We ran vdW-DF3-opt2 on Ga₂Al₂As₂PSb (space group P2) and found that its average volume per atom is 24 Å3/atom.
We ran DFT-PBEsol on Ti₄Ir₂Si₃Ge (space group Amm2) and found that its average volume per atom is 15 Å3/atom.
When Hᵢ in K₃BAs₂ (space group C2/c) is calculated with r2SCAN+rVV10 with HSE06 band edges, the no. of unpaired e⁻ (charge +1) is 0.00, the no. of unpaired e⁻ (charge 0) is 1 and the no. of unpaired e⁻ (charge -1) is 0.00.
We ran r2SCAN+rVV10 on P63/mmc V2GaC(10-10) on P-3m1 Ag2F(01-11) and found that its ideal work of separation is 1.70 J m-2, its shortest distance across the interface is 1.89 angstrom and its work function difference (V₂GaC minus Ag₂F) is -0.325 eV.
When RbCuTe (space group P63/mmc) is calculated with BEEF-vdW, the lowest Γ-point phonon frequency excluding acoustic modes (imaginary reported as negative) is 34.73 1/cm.
When Gd₂SiI₂ (space group P-3m1) is calculated with r2SCAN+rVV10, the net magnetization is 0.0 Bohr magnetons per atom.
We ran DFT-HSE06 on the (100) surface of orthorhombic ZnSb (space group Pbca) (ending in Sb over Zn, from the bulk band edges) and found that its surface EA is 4.1 eV.
When CuSO4·5H2O (space group P-1) is calculated with r2SCAN+rVV10, the elastic constant C24 is 2.8 GPa, the elastic constant C25 is -5.5 GPa, the elastic constant C26 is 2.2 GPa, the elastic constant C34 is -0.5 GPa, the elastic constant C35 is -2.8 GPa and the elastic constant C36 is -0.2 GPa.
When Sb₂As₂Te₃ (space group Pm) (external pressure of 6 GPa) is calculated with r2SCAN+D3(BJ), the average volume per atom is 26 Å3/atom.
When N_O in BaSm₂PtO₅ (space group P4/mbm) (Wyckoff position 8k (0.36, 0.86, 0.26)) is calculated with DFT-HSE06 (remark: 4f levels left out), the E(0/+1) - E_VBM is 0.91 eV, the E_CBM - E(0/+1) is 2.99 eV, the E(-1/0) - E_VBM is 1.51 eV and the E_CBM - E(-1/0) is 2.38 eV.
We ran r2SCAN+rVV10 on C₈H₂₂Al₂F₂N₂O₈P₂ (space group P-1) and found that its nearest-neighbour N–H distance is 1.04 angstrom, its nearest-neighbour H–C distance is 1.09 angstrom, its nearest-neighbour P–O distance is 1.51 angstrom and its nearest-neighbour Al–F distance is 1.66 angstrom.
We ran DFT-HSE06 on Co₃Si (space group Pm-3m) (FM state) and found that its computed energy band gap is 0.0 eV. Experiment gives Co3Si (phase not stated) a band gap of 0 eV (metallic, no gap).
When KLa₅V₂O₁₃ (space group C2/m) is calculated with DFT-r2SCAN, the elastic constant C44 is 35.0 GPa, the elastic constant C55 is 33.6 GPa, the elastic constant C66 is 29.9 GPa, the elastic constant C15 is 8.9 GPa, the elastic constant C25 is 2.5 GPa and the elastic constant C35 is -0.4 GPa.
When Co₇H (space group R-3m) (u: 6.8, double counting: fixed, kelvin: 600) is calculated with PBEsol+DMFT at 600 K with U = 6.8 eV and a fixed double counting, the share of the density of states projected onto magnetic ions at the poorer gap edge in dynamical mean-field theory (0 if there is no gap or a wide band sets it) is 0.00 %.
When V_F in PtOF₂ (space group Pca2₁) (position 4a, x/a = 0.15, y/b = 0.38, z/c = 0.12) is calculated with DD-RSH-CAM (remark: further charges may be stable), the E(0/+1) - E_VBM is 0.95 eV and the E_CBM - E(0/+1) is 2.66 eV.
We ran DFT-r2SCAN on AgGa3Al2 (space group C2/m) and found that its real relative permittivity (n² − k²) at 633 nm is -44 and its imaginary permittivity ε″ at 633 nm is 25.
We ran DFT-r2SCAN on Pd₅SiSb (space group P4/mmm) and found that its real relative permittivity (n² − k²) at 633 nm is -5.9 and its imaginary permittivity ε″ at 633 nm is 18.
When a configurationally random alloy of Mg₀.₅Zn₀.₅V₂O₆ (space group C2/m) is calculated with DFT-HSE06, the computed band gap with SOC is 3.97 eV, the computed smallest direct gap is 4.00 eV and the computed band-gap bowing is 0.10 eV.
We ran DFT-HSE06 on Ni_Mg in Mg₂CdS₃ (space group Fdd2) (position 8a, x/a = 0, y/b = 0, z/c = 0) and found that its E(0/+1) - E_VBM is 0.34 eV, its E_CBM - E(0/+1) is 3.23 eV, its E(-1/0) - E_VBM is 3.01 eV and its E_CBM - E(-1/0) is 0.57 eV.
We ran DFT-r2SCAN on LiSbTeO₆ (space group P-31c) and found that its electric field gradient V_zz at Li is 0.00 ×10²¹ V/m², its electric field gradient V_zz at Sb is 6.80 ×10²¹ V/m², its quadrupole asymmetry parameter for antimony is 0.00, its Sb quadrupolar coupling constant C_Q (absolute value) is 89.2 MHz, its maximum antimony nuclear quadrupole resonance (NQR) frequency is 26.8 MHz and its electric field gradient V_zz at Te is 5.13 ×10²¹ V/m².
When Li₄PdSnO₆ (space group C2) is calculated with DFT-r2SCAN, the elastic constant C46 is -21.7 GPa.
When double perovskite Sr₂CoTeO₆ (temp. 600 K) is calculated with r2SCAN+U, the ω at 50% κ_ph accumulation (100 nm grains) is 69 1/cm and the ω at 90% κ_ph accumulation (100 nm grains) is 589 1/cm.
When Pd₄Se (space group P-42₁c) is calculated with PET-OMAD-S (machine-learned potential), the average volume per atom is 15 Å3/atom.
We ran PET-MAD-S 1.6 (machine-learned potential) on CdSe (space group R3m) and found that its lowest Γ-point phonon frequency excluding acoustic modes (imaginary reported as negative) is 21.57 1/cm.
When CoSnSb (space group F-43m) is calculated with DFT-HSE06, the computed energy band gap is 0.0 eV.
When Rb₃Mg₂Br₇ (space group Cmmm) is calculated with r2SCAN+rVV10 shifted to the HSE06 gap, the direct-transition absorption onset at α = 1 × 10⁴ cm⁻¹ is 4.82 eV, the computed E_onset − E_g is 0.33 eV, the direct-transition absorption onset at α = 10 × 10⁴ cm⁻¹ is 6.04 eV, the direct-transition absorption coefficient α(589 nm) is 0.00 per μm and the ideal solar cell efficiency for a 0.5 μm thick absorber with direct absorption only is 0.0 %.
When TaNb2Mo3 (space group P4/mmm) is calculated with SevenNet-0 (machine-learned potential), the arithmetic mean of the Voigt and Reuss shear moduli is 37.72 GPa, the Hill Young's modulus E_H is 107.3 GPa, the C11 is 287.9 GPa, the C12 is 199.4 GPa, the C13 is 198.6 GPa and the C33 is 288.9 GPa.
When Ag₂Se₂O₇ (space group P2₁/c) is calculated with DFT-HSE06, the computed energy band gap is 2.0 eV.
When MgAl2SiN4 (space group Cmc21) is calculated with DFT-r2SCAN, the net magnetization is 0.0 Bohr magnetons per atom.
We ran DFT-r2SCAN on Pt₂Sb₃ (space group R-3) and found that its average volume per atom is 23 Å3/atom.
When hexagonal Ti (0001)/tetragonal LiOH (001) is calculated with r2SCAN+rVV10, the shortest distance across the interface is 1.83 angstrom and the interface dipole Δ is 3.31 eV.
When GaSnSbSiS₆ (space group P-1) is calculated with optB86b-vdW, the average volume per atom is 25 Å3/atom.